First-principles data

Cd4ZnSSeTe3 (space group Cm) by r2SCAN -> mean atomic volume 30.2 Å³/atom
Y3Cu2Si4 (space group C2/m) by r2SCAN -> absorptive part of the interband relative permittivity at 3 eV 11, absorptive part of the interband relative permittivity at 5 eV 9.8
NpBaK2O5 (space group Immm) by r2SCAN+U -> maximum local spin magnetic moment μ_spin within a sphere 1.03 μ_B
(110) Ba3Sb2O surface (space group Pbam), Ba-terminated, with O beneath, from the bulk band edges by HSE06 -> CBM depth below vacuum 2.69 eV
ScFe6Ga6 (space group Immm), (011) surface, ending in half a plane of Fe over Ga by r2SCAN -> surface energy per unit area 1.90 J/m2
Ag10YSr (space group Pmmm) by r2SCAN -> calculated band-gap energy 0.00 eV
elpasolite-type AlNaRb2F6 by r2SCAN -> distance to the convex hull 0.0 meV per atom, E_coh 4.60 eV atom⁻¹, volumetric mass density 3.93 g/cm³
Na2SiS3 (space group P21/c) by r2SCAN -> distance to the convex hull 0.0 meV per atom, E_coh 3.81 eV atom⁻¹, volumetric mass density 2.08 g/cm³
Ta4Ba5O14 (space group C2/m) by r2SCAN -> ΔEf -3.17 eV atom⁻¹
SnIr2Ge (space group Pmmn) by r2SCAN -> absorptive part of the interband relative permittivity at 0.5 eV 19, absorptive part of the interband relative permittivity at 0.75 eV 9.6, absorptive part of the interband relative permittivity at 1 eV 18, absorptive part of the interband relative permittivity at 1.25 eV 26, absorptive part of the interband relative permittivity at 1.5 eV 25, absorptive part of the interband relative permittivity at 2 eV 17
Mg2CdZnO4 (space group Amm2) by r2SCAN -> volumetric mass density 4.685 g/cm³, mean nearest-neighbour distance 1.990 Å, cell parameter a 3.302 Å, unit-cell edge length b 6.666 Å, unit-cell parameter c 9.353 Å, average O-site bond length (4 nearest neighbors) 2.032 Å
Cs2PdPoO6 (space group P-3m1) by r2SCAN -> valence-band separation Ev1 − Ev2 0.00 eV
Sn2GeSi (space group P-4m2), pressure: 4 GPa by r2SCAN -> volume change -5.683 %
wolframite-type TaScO4 by r2SCAN+D3(BJ) (remark: without LO-TO splitting) -> highest-frequency Γ mode without LO–TO splitting 837 1/cm
Ge(100) on MgS(100) by r2SCAN+rVV10 -> work per unit area to separate the interface into two free surfaces 0.520 J/m2, shortest interfacial contact distance 2.51 Å, dipole potential step across the interface 1.32 eV
TlGaRu4Sc2 (space group P4/mmm) by r2SCAN -> mean atomic volume 15.9 Å³/atom